DFT results

formula, symmetry, theory, result
TlPbNpCl6, P-31c, r2SCAN+U, field gradient Vzz (Tl) 1.40 ×10²¹ V/m²; field gradient's asymmetry (Tl) 0.00; field gradient Vzz (Pb) 3.62 ×10²¹ V/m²; field gradient's asymmetry (Pb) 0.00; field gradient Vzz (Cl) -4.80 ×10²¹ V/m²; field gradient's asymmetry (Cl) 0.51
Ba₂Ag₁₂Al₅, No. 166, r²SCAN, field gradient Vzz (Ba) 8.39 ×10²¹ V/m²; field gradient's asymmetry (Ba) 0.00; quadrupole coupling size (Ba) 47.9 MHz; highest NQR line (Ba) 23.9 MHz
Zr₃Cu₄Sn₄, No. 71, r²SCAN, field gradient Vzz (Cu) -1.80 ×10²¹ V/m²; field gradient's asymmetry (Cu) 0.27; quadrupole coupling size (Cu) 9.56 MHz; highest NQR line (Cu) 4.83 MHz
CsMgAuS₂, No. 67, r2SCAN+rVV10, field gradient Vzz (Cs) 2.95 ×10²¹ V/m²; field gradient's asymmetry (Cs) 0.43; quadrupole coupling size (Cs) 0.245 MHz; highest NQR line (Cs) 0.052 MHz; field gradient Vzz (Mg) 1.37 ×10²¹ V/m²; field gradient's asymmetry (Mg) 0.22
Pr3Mn4Sn4, Immm, r²SCAN, field gradient Vzz (Mn) -2.90 ×10²¹ V/m²; field gradient's asymmetry (Mn) 0.38; quadrupole coupling size (Mn) 23.1 MHz; highest NQR line (Mn) 6.76 MHz
C₁₅H₁₁AgCl₃N₅O₃, No. 2, r2SCAN+rVV10, field gradient Vzz (Ag) 13.3 ×10²¹ V/m²; field gradient's asymmetry (Ag) 0.54
RbTl₃Ce₂Se₆, No. 12, r2SCAN+rVV10, field gradient Vzz (Rb) 5.03 ×10²¹ V/m²; field gradient's asymmetry (Rb) 0.98; quadrupole coupling size (Rb) 16.2 MHz; highest NQR line (Rb) 9.35 MHz
Ca₂FePt₃Ge₄, No. 115, r²SCAN, field gradient Vzz (Ca) 0.90 ×10²¹ V/m²; field gradient's asymmetry (Ca) 0.02; quadrupole coupling size (Ca) 0.884 MHz; highest NQR line (Ca) 0.190 MHz; field gradient's asymmetry (Fe) 0.00
Ba₂Pd₆SnSi, No. 12, r²SCAN, field gradient Vzz (Ba) 4.03 ×10²¹ V/m²; field gradient's asymmetry (Ba) 0.68; quadrupole coupling size (Ba) 23.0 MHz; highest NQR line (Ba) 12.3 MHz; field gradient Vzz (Sn) -18.2 ×10²¹ V/m²; field gradient's asymmetry (Sn) 0.15
Cu₂As₂O₇ (copper diarsenate), No. 12, r²SCAN, field gradient Vzz (Cu) -15.2 ×10²¹ V/m²; field gradient's asymmetry (Cu) 0.01; quadrupole coupling size (Cu) 81.0 MHz; highest NQR line (Cu) 40.5 MHz; field gradient Vzz (As) 14.4 ×10²¹ V/m²; field gradient's asymmetry (As) 0.31
Mg₅Ag, No. 155, r²SCAN, field gradient Vzz (Ag) 0.72 ×10²¹ V/m²; field gradient's asymmetry (Ag) 0.00
Ca₂TiPt₄Si₃, No. 115, r²SCAN, field gradient Vzz (Ca) 1.13 ×10²¹ V/m²; field gradient's asymmetry (Ca) 0.82; quadrupole coupling size (Ca) 1.11 MHz; highest NQR line (Ca) 0.221 MHz; field gradient Vzz (Ti) 1.53 ×10²¹ V/m²; field gradient's asymmetry (Ti) 0.00